DFT results

compound	space group	method	mean Bader charge (Rb) [e]	mean Bader charge (Li) [e]	mean Bader charge (Sb) [e]	mean Bader charge (Br) [e]
Rb$_2$LiSbBr$_6$	Fm-3m, #225	r2SCAN+rVV10	0.88	0.91	1.47	-0.69